1. Co1 Ga8 Mg2 (P4/mmm, #123): r2SCAN energy above hull 76 meV/atom, cohesive energy 2.88 eV/atom, states at Fermi level 0.35 per eV per atom, unenhanced Sommerfeld coefficient 9.0 mJ/(mol K²), density 6.05 g/cm³
2. Cr1 Nb6 V1 (I4/mmm, #139): r2SCAN energy above hull 89 meV/atom, cohesive energy 5.77 eV/atom, states at Fermi level 1.12 per eV per atom, unenhanced Sommerfeld coefficient 21.12 mJ/(mol K²), density 8.12 g/cm³
3. Ag3TeSe2 (P21/m): r²SCAN+rVV10 energy above hull 68 meV/atom, cohesive energy 2.93 eV/atom, states at Fermi level 0.36 per eV per atom, unenhanced Sommerfeld coefficient 5.16 mJ/(mol K²), density 6.94 g/cm³, formation energy with spin-orbit coupling -0.029 eV/atom
4. Zr2CuSb3 (P-4m2): r2SCAN energy above hull 65 meV/atom, cohesive energy 4.35 eV/atom, states at Fermi level 0.45 per eV per atom, unenhanced Sommerfeld coefficient 6.36 mJ/(mol K²), density 7.63 g/cm³, formation energy with spin-orbit coupling -0.528 eV/atom